Simulation summary

| Compound | Space group | Functional | Remark | Result |
|---|---|---|---|---|
| Ga4Cl7 | R-3m | PET-OMat-S (machine-learned potential) | - | unit cell volume (hexagonal axes, Z = 6) 1943 Å³ |
| Ba2SbO5 | Pnma, no. 62 | DFT-r2SCAN | - | unit cell volume 505.6 Å³; number of formula units Z 4; volume per atom 15.80 Å³ |
| BeCd4S5 | I-4, no. 82 | DFT-PBEsol | - | unit cell volume (Z = 2) 441.1 Å³; volume per atom 22.06 Å³ |
| KGaAs4 | Pnma, no. 62 | DFT-r2SCAN | - | unit cell volume 619.2 Å³; number of atoms in the cell 24 |
| CuCo5Te8 | F-43m | DFT-r2SCAN | - | unit cell volume 1226 Å³; number of formula units Z 4 |
| CsAg2OCl | P4/mmm | DFT (LDA) | - | unit cell volume (5 atoms) 107.4 Å³ |
| YCuAs | P63/mmc, no. 194 | TM | - | unit cell volume 110.5 Å³; number of formula units Z 2 |
| YInO3 (yttrium indium oxide) | P63/mmc, no. 194 | DFT-r2SCAN | - | unit cell volume (10 atoms) 141.4 Å³ |
| Au2Cu3 | R-3m, no. 166 | SevenNet-l3i5 (machine-learned potential) | - | unit cell volume (hexagonal axes) 219.7 Å³; number of atoms in the cell 15 |
| SrLuAgS3 | Cmcm | DFT-HSE06 | - | unit cell volume (Z = 4) 541.1 Å³; volume per atom 22.55 Å³ |
| MgCdSb4 | F222 | r²SCAN+rVV10 | - | unit cell volume 2242 Å³; number of formula units Z 12; volume per atom 31.14 Å³ |
| La3YAu4Si4 | C2/m, no. 12 | DFT-PBEsol | - | unit cell volume (24 atoms) 527.7 Å³; volume per atom 21.99 Å³ |
| AgBSe2 | C2/m, no. 12 | DFT-PBEsol | - | unit cell volume (16 atoms) 314.3 Å³ |
| NiCuAl2 | Fm-3m, no. 225 | DFT-r2SCAN | - | unit cell volume (Z = 4) 196.0 Å³; volume per atom 12.25 Å³ |
| Co5Ni3Si2Ge2 | Pmm2, no. 25 | PET-OMat-S (machine-learned potential) | - | unit cell volume (Z = 1) 134.8 Å³ |
| CaPt2In | P63/mmc | DFT-r2SCAN | - | unit cell volume (Z = 2) 162.7 Å³ |
| VGe3S8 | Immm | DFT-PBEsol | not the ground state; doubtful | unit cell volume 452.8 Å³; number of formula units Z 2 |
| RbLiPtF6 | P312, no. 149 | AM05 | - | unit cell volume 155.2 Å³; number of formula units Z 1 |
| ordered Zn0.2Cd0.8Se | Cm, no. 8 | DFT (LDA) | - | unit cell volume (20 atoms) 516.1 Å³ |
| K2InI5 | C2, no. 5 | CAM-B3LYP+SOC | - | unit cell volume (16 atoms) 842.8 Å³; volume per atom 52.68 Å³ |
| Cs5CoCl4F4 | Pm, no. 6 | DFT-r2SCAN | - | unit cell volume 425.0 Å³; number of formula units Z 1; volume per atom 30.36 Å³ |
| beta-cadmium diphosphide | P43212, no. 96 | DFT-PBE | - | unit cell volume 573.8 Å³; number of atoms in the cell 24; volume per atom 23.91 Å³ |
| Co6InGe6 | P6/mmm, no. 191 | DFT-PBE | - | unit cell volume 177.3 Å³; number of formula units Z 1 |
| CoNi4Pd3 | Cmmm, no. 65 | PET-OMat-S (machine-learned potential) | - | unit cell volume (16 atoms) 201.7 Å³ |
| YGaAlN3 | P21, no. 4 | DFT-PBE | - | unit cell volume (12 atoms) 157.2 Å³ |
| ScGeS | P4/nmm, no. 129 | rev-vdW-DF2 | - | unit cell volume 109.7 Å³; number of atoms in the cell 6 |
| MgNi5 | Cmmm, no. 65 | DFT-r2SCAN | - | unit cell volume 135.9 Å³; number of atoms in the cell 12 |
| Ge9Si5 | R3m, no. 160 | MACE-MPA-0 (machine-learned potential) | - | unit cell volume (hexagonal axes) 932.2 Å³; number of formula units Z 3 |
| GaCl3 | C2/m | r²SCAN-L | - | unit cell volume 475.8 Å³; number of formula units Z 4 |
| PbGe6Si | P3m1, no. 156 | DFT-PBEsol | - | unit cell volume 194.9 Å³; number of formula units Z 1; volume per atom 24.36 Å³ |
| Sn4C3Ge | Amm2, no. 38 | PET-OMAD-S (machine-learned potential) | - | unit cell volume (16 atoms) 299.4 Å³ |
| MnNi3Ga | C2/c, no. 15 | DFT-PBEsol | - | unit cell volume (20 atoms) 224.8 Å³ |